| Compound | Space group | Functional | Remark | Result |
|---|---|---|---|---|
| tetragonal BaIr₂B₂ | No. 139 | PET-OMat-S (machine-learned potential) | - | conventional cell volume 182.8 Å³; number of atoms in the cell 10; volume per atom 18.28 Å³ |
| monoclinic Ni₅Cu₂ | No. 12 | HSE06 | doubtful | conventional cell volume (14 atoms) 161.2 Å³ |
| rhombohedral Cd₄Se₃Te | No. 166 | PBEsol | - | conventional cell volume (hexagonal axes) 564.2 Å³; number of formula units Z 3 |
| tetragonal Mg₄SnSiO₈ | No. 82 | rigid-ion Morse (force field) | - | conventional cell volume 355.3 Å³; number of atoms in the cell 28 |
| orthorhombic Sr₄SeTe₃ | No. 65 | PBEsol | - | conventional cell volume 553.4 Å³; number of formula units Z 2 |
| rhombohedral BiScTe₂ | No. 166 | r²SCAN+rVV10 | - | conventional cell volume (hexagonal axes) 393.0 Å³; number of formula units Z 3 |
| tetragonal Pb₃O₄ | No. 135 | revTPSS | - | conventional cell volume (28 atoms) 530.0 Å³; volume per atom 18.93 Å³ |
| orthorhombic LaSbN₂Br₂ | No. 25 | PBE+D3(BJ) | - | conventional cell volume (Z = 1) 143.0 Å³; volume per atom 23.84 Å³ |
| orthorhombic SrSm₂BeO₅ | No. 33 | HSE06 | - | conventional cell volume (Z = 4) 440.3 Å³ |
| RbCa2BrF4 | P4mm | r²SCAN+rVV10 | - | conventional cell volume 149.0 Å³; number of formula units Z 1 |
| AuC3NH5Cl | P21/m | r²SCAN+rVV10 | - | conventional cell volume 260.0 Å³; number of atoms in the cell 22 |
| orthorhombic CdHgZnSe₃ | No. 20 | PBEsol | - | conventional cell volume 633.8 Å³; number of atoms in the cell 24 |